Calculated properties

[r2SCAN meta-GGA] La7Ir2Sn2 [Imm2]: EFG tensor eigenvalue Vzz for Sn = -6.87 ×10²¹ V/m², quadrupole asymmetry parameter for tin = 0.72
[r2SCAN meta-GGA] Li8NbO6 [P-1]: EFG tensor eigenvalue Vzz for Nb = 5.23 ×10²¹ V/m², quadrupole asymmetry parameter for niobium = 0.82, Nb quadrupolar coupling constant CQ (absolute value) = 40.5 MHz, maximum niobium nuclear quadrupole resonance (NQR) frequency = 6.36 MHz
[r2SCAN+U] BaCo3V2O8(OH)2 [R-3m]: EFG tensor eigenvalue Vzz for Ba = -17.4 ×10²¹ V/m², quadrupole asymmetry parameter for barium = 0.00, Ba quadrupolar coupling constant CQ (absolute value) = 99.2 MHz, maximum barium nuclear quadrupole resonance (NQR) frequency = 49.6 MHz, EFG tensor eigenvalue Vzz for Co = 9.94 ×10²¹ V/m², quadrupole asymmetry parameter for cobalt = 0.31
[r2SCAN meta-GGA] Cs(HF)(H2PO4) [Pbca]: EFG tensor eigenvalue Vzz for Cs = 7.48 ×10²¹ V/m², quadrupole asymmetry parameter for cesium = 0.24, Cs quadrupolar coupling constant CQ (absolute value) = 0.620 MHz, maximum cesium nuclear quadrupole resonance (NQR) frequency = 0.132 MHz, EFG tensor eigenvalue Vzz for P = -2.80 ×10²¹ V/m², quadrupole asymmetry parameter for phosphorus = 0.95